Formula; Symmetry; Method; Result
YPt2GaGe; P4/nmm; DFT-HSE06; density of states N(E) averaged over approximately EF ± 0.2 eV 0.436 states/eV per atom
Mo3Ru2Cu; P4/mmm; DFT-r2SCAN; "density of states N(E) averaged over approximately EF ± 0.2 eV 0.910 states/eV per atom; Drude ħω_p (rms average over x, y and z) 7.233 eV; ab-plane unscreened plasma frequency 8.106 eV; intraband plasma frequency ωp (E ∥ c) 5.055 eV; orientationally averaged ρλ figure of merit 5.688 10⁻¹⁶ Ω m²; ρ0λ within the basal plane 4.397 10⁻¹⁶ Ω m²"
HfNbCN; P4/mmm; DFT-r2SCAN; "density of states N(E) averaged over approximately EF ± 0.2 eV 0.351 states/eV per atom; mean carrier speed at the Fermi energy 8.033 10⁵ m/s; shear modulus (VRH average) 187.0 GPa; VRH Young's modulus 463.4 GPa; stiffness matrix element C11 560.2 GPa; stiffness matrix element C12 227.5 GPa"
Sc3InO; Pm-3m; OFR2; density of states N(E) averaged over approximately EF ± 0.2 eV 0.659 states/eV per atom
LaRuSi3; I4mm; vdW-DF2; density of states N(E) averaged over approximately EF ± 0.2 eV 0.432 states/eV per atom
VRuCo2; P4/mmm; r2SCAN+SOC; density of states N(E) averaged over approximately EF ± 0.2 eV 0.884 states/eV per atom
NiCu3In2; P-3m1; DFT (LDA); density of states N(E) averaged over approximately EF ± 0.2 eV 0.299 states/eV per atom
TaMo5; Cmmm; DFT-r2SCAN; density of states N(E) averaged over approximately EF ± 0.2 eV 0.472 states/eV per atom